Zr on Hf's site next to interstitial Cu in monoclinic HfO2 [P21/c] was studied in DFT-r2SCAN, where its Eb for Zr_Hf (q = 0) + Cu_i (q = +3) ⇌ (Zr_Hf–Cu_i) (q = +3) (positive means attraction) equals 0.08 eV, its Eb for Zr_Hf (q = 0) + Cu_i (q = +2) ⇌ (Zr_Hf–Cu_i) (q = +2) (positive means attraction) equals 0.03 eV, its Eb for Zr_Hf (q = 0) + Cu_i (q = +1) ⇌ (Zr_Hf–Cu_i) (q = +1) (positive means attraction) equals 0.02 eV and its Eb for Zr_Hf (q = 0) + Cu_i (q = -1) ⇌ (Zr_Hf–Cu_i) (q = -1) (positive means attraction) equals 0.20 eV.
Within DD-RSH-CAM, Be on Sn's site in rutile SnO2 [P42/mnm] is found to have an E(2+/+) - E_VBM of 2.15 eV, an E_CBM - E(2+/+) of 1.99 eV, an E(-/2-) - E_VBM of 2.87 eV and an E_CBM - E(-/2-) of 1.27 eV.
K3CuPd2F9 [C2/m] was studied in r2SCAN+U, where its net magnetization equals 0.00 Bohr magnetons per atom.
Within DFT-r2SCAN, PtRb2Cs2O4 [No. 12] is found to have a 5p orbital population per Cs atom (occupied states) of 5.9, a barycentre of the filled part of the Cs 5p band referenced to the valence band edge Ev of -8.75 eV, a 4p orbital population per Rb atom (occupied states) of 5.9, a barycentre of the filled part of the Rb 4p band referenced to the valence band edge Ev of -11.51 eV, a 5d orbital population per Pt atom (occupied states) of 7.7 and a barycentre of the filled part of the Pt 5d band referenced to the valence band edge Ev of -4.19 eV.
Within DFT-r2SCAN, Pd9Si2 [No. 62] (at T = 300 K) is found to have a phonon frequency at 50% of cumulative κ_lat (grain size 100 nm) of 43 cm-1 and a phonon frequency at 90% of cumulative κ_lat (grain size 100 nm) of 124 cm-1.
Ca2AuAs [Amm2] was studied in r2SCAN+rVV10, where its mean atomic volume equals 24.3 Å3/atom.
SrCF [No. 12] (under biaxial strain of -4.5% in the (001) plane, other dimensions fixed) was studied in G0W0+BSE, where its binding energy E_bind of the lowest momentum-direct exciton equals 1.356 eV, its lowest optically allowed excitonic transition energy equals 5.654 eV and its BSE refractive index at 589 nm equals 1.715.
In4NP3 [Amm2] was studied in SCAN+rVV10 (remark: doubtful: it includes the strain energy of another functional's geometry), where its E_form equals -0.14 eV/atom.
Mn2Ag2NiO6 [No. 146] (P = 6 GPa) was studied in PBEsol+DMFT, where its maximum long-time d-shell magnetic moment in the paramagnetic phase equals 2.935 Bohr magnetons and its maximum short-time (τ = 0) d-shell moment equals 3.119 Bohr magnetons.
Within DFT-HSE06, the Li_Al–Li_Al center in AlN (remark: Li_Al–Li_Al(-4) may not be converged; Li_Al–Li_Al can rearrange into a lower defect) is found to have an Eb for Li_Al (q = -2) + Li_Al (q = -2) ⇌ (Li_Al–Li_Al) (q = -4) (positive means attraction) of -2.31 eV.
Within DFT-r2SCAN, Mg5Li3GeSb3 [No. 160] is found to have a critical tensile strain εc at peak stress of 13 % and a theoretical tensile strength along c of 6.57 GPa.
Within DFT-r2SCAN, AgMnLaSi2 [No. 119] is found to have a Js of 0.49 T and a spin polarization ratio at the Fermi level of -39 %.
CoSe [P-3m1] was studied in r2SCAN+rVV10 shifted to the HSE06 gap, where its refractive index at 589 nm (E ⊥ c) equals 5.10 and its real part of the refractive index for E ∥ c at 589 nm equals 3.30.
Cu2Ni2Ti [No. 71] was studied in DFT-r2SCAN, where its reflectivity (450 nm) equals 57 %, its reflectivity (550 nm) equals 56 %, its reflectivity (633 nm) equals 55 % and its reflectivity (650 nm) equals 55 %.
Cs2Te4O9 [No. 122] was studied in DFT-r2SCAN, where its ε∞ equals 3.88, its frequency of the lowest-lying optic mode at the zone centre equals 20 cm-1, its highest phonon frequency at Γ with the non-analytical term correction equals 791 cm-1 and its average polar-mode frequency ⟨ω⟩ equals 43 cm-1.
Within DFT-HSE06, BiSn4In4Sb3 [No. 6] is found to have a D(E) averaged from about 0.4 eV below to about 0.4 eV above EF of 0.346 states/eV per atom.